DFT results

## monoclinic Ti4Rh4As3P (#6)
DFT (r2SCAN) results
volumetric mass density: 8.122 g cm⁻³
⟨dNN⟩: 2.459 Å
lattice parameter a: 6.339 Å
lattice parameter b: 3.770 Å
c: 7.348 Å
lattice angle β of the conventional cell: 90.30 deg

## hexagonal BaGe3 (#194)
DFT (r2SCAN) results
volumetric mass density: 5.66 g cm⁻³
energy above the convex hull of competing phases: 83 meV per atom
energy of cohesion: 3.81 eV/atom
density of states at the Fermi energy: 0.34 per eV per atom

## CuBe2CrO4 (P-3m1)
r²SCAN+U results
volumetric mass density: 4.70 g cm⁻³
energy above the convex hull of competing phases: 41 meV per atom

## Bi2Sn3Se6 (R-3m)
r²SCAN+rVV10 results
volumetric mass density: 6.76 g cm⁻³
energy above the convex hull of competing phases: 22 meV per atom
energy of cohesion: 3.32 eV/atom
expt.: Bi2Sn3Se6 (orthorhombic): density 6.883 g/cm³ (calculated from X-ray cell)

## amorphous (Ge0.58Si0.42)O2
r²SCAN+rVV10 results
remark: a learned potential made the glass
specific mass: 3.08 g cm⁻³

## orthorhombic Cu3Sb2 (#62)
DFT-PBEsol results
volumetric mass density: 8.31 g cm⁻³
density of states at the Fermi energy: 0.32 per eV per atom

## trigonal Mo2N (#162)
DFT (r2SCAN) results
volumetric mass density: 9.350 g cm⁻³
⟨dNN⟩: 2.068 Å
lattice parameter a: 5.135 Å
c: 4.804 Å
average nearest-neighbor distance at the 3-coordinate Mo site: 2.090 Å
expt.: Mo2N (fcc, Fm-3m): density 9.46 g/cm³

## Nb2Ti2MoWCo2 (P4mm), 1 + 1 superlattice
DFT (r2SCAN) results
volumetric mass density: 9.397 g cm⁻³
⟨dNN⟩: 2.675 Å
lattice parameter a: 4.430 Å
c: 6.117 Å
mean interatomic distance between molybdenum and its 14 nearest neighbouring atoms: 2.883 Å
mean interatomic distance between tungsten and its 14 nearest neighbouring atoms: 2.883 Å

## trigonal Ba6HfTe4S6 (#147)
r²SCAN+rVV10 results
volumetric mass density: 5.26 g cm⁻³
energy above the convex hull of competing phases: 65 meV per atom
energy of cohesion: 4.82 eV/atom

## rhombohedral SbAsTe2Se (#160)
r²SCAN+rVV10 results
volumetric mass density: 6.12 g cm⁻³
energy above the convex hull of competing phases: 13 meV per atom
energy of cohesion: 2.82 eV/atom

## monoclinic Sr3Mg7Sn4 (#12)
r²SCAN+rVV10 results
volumetric mass density: 3.97 g cm⁻³
energy above the convex hull of competing phases: 31 meV per atom
energy of cohesion: 2.78 eV/atom
density of states at the Fermi energy: 0.30 per eV per atom

## V4GaC2 (P63/mmc)
DFT (r2SCAN) results
volumetric mass density: 6.24 g cm⁻³
energy above the convex hull of competing phases: -1 meV per atom
energy of cohesion: 5.83 eV/atom
density of states at the Fermi energy: 0.46 per eV per atom

## hexagonal Ti5In3 (#193)
DFT (r2SCAN) results
volumetric mass density: 6.27 g cm⁻³
energy above the convex hull of competing phases: 99 meV per atom
energy of cohesion: 3.96 eV/atom
density of states at the Fermi energy: 0.54 per eV per atom

## orthorhombic Ta3W2Nb (#35)
DFT (r2SCAN) results
volumetric mass density: 16.12 g cm⁻³
⟨dNN⟩: 2.763 Å
lattice parameter a: 3.236 Å
lattice parameter b: 4.633 Å
c: 13.79 Å
average nearest-neighbor distance at the 8-coordinate Nb site: 2.854 Å

## orthorhombic Y4InTe3 (#65)
r²SCAN+rVV10 results
volumetric mass density: 6.01 g cm⁻³
energy above the convex hull of competing phases: 19 meV per atom
energy of cohesion: 4.77 eV/atom
density of states at the Fermi energy: 0.39 per eV per atom

## Hf2GeN4 (I-42d)
DFT (r2SCAN) results
volumetric mass density: 9.043 g cm⁻³
⟨dNN⟩: 1.916 Å
lattice parameter a: 7.340 Å
c: 6.621 Å
mean interatomic distance between hafnium and its 8 nearest neighbouring atoms: 2.434 Å
mean interatomic distance between germanium and its 8 nearest neighbouring atoms: 2.410 Å

## orthorhombic TiMoAl6 (#65)
DFT (r2SCAN) results
volumetric mass density: 4.19 g cm⁻³
energy of cohesion: 4.39 eV/atom
density of states at the Fermi energy: 0.216 per eV per atom

## amorphous Se-Sb-Ge (24 at.% Sb and 10 at.% Ge, balance Se)
r²SCAN+rVV10 results
remark: a learned potential made the glass
specific mass: 4.83 g cm⁻³

## amorphous Ni-Zr (33 at.% Zr, balance Ni)
DFT (r2SCAN) results
remark: a learned potential made the glass; some cells are partly ordered
specific mass: 8.10 g cm⁻³

## Al4PBiSb2 (R3m)
DFT (r2SCAN) results
volumetric mass density: 4.431 g cm⁻³
⟨dNN⟩: 2.571 Å
lattice parameter a: 4.274 Å
c: 42.03 Å
avg. 1NN shell distance (Al site): 2.619 Å

## amorphous Si-Al-O (cation ratio Si:Al = 77:23)
r²SCAN+rVV10 results
remark: a learned potential made the glass; the cells have voids
specific mass: 2.35 g cm⁻³

## orthorhombic Mg2NbN3 (#44)
DFT (r2SCAN) results
volumetric mass density: 4.82 g cm⁻³
energy above the convex hull of competing phases: 22 meV per atom
energy of cohesion: 5.26 eV/atom

## CF-type CaAl2O4
DFT (r2SCAN) results
volumetric mass density: 4.00 g cm⁻³
energy above the convex hull of competing phases: 32 meV per atom
energy of cohesion: 6.24 eV/atom
expt.: CaAl2O4 (P21/c): density 2.981 g/cm³ (298 K)

## amorphous Al16.7Si15B11.1O28.6N28.6
r²SCAN+rVV10 results
remark: a learned potential made the glass
gravimetric density: 2.743 g cm⁻³
Young's modulus E: 159 GPa
average cation CN: 3.88
mean bond distance: 1.714 Å
formation energy per atom: -1.96 eV/atom